DFT results

At the the study of adsorption in HSE06 (starting from r²SCAN's structures) level, the (112̄2) facet of Sc₂Te₃ (scandium sesquitelluride) (P3̄1c) shows a ΔE_ads(CO) at the HSE06 level of -0.61 eV.

According to the study of adsorption in HSE06 (starting from r²SCAN's structures), the (111) facet of Cs₂NaMoCl₆ double perovskite (Fm3̄m) has a ΔE_ads(CO) at the HSE06 level of -0.16 eV.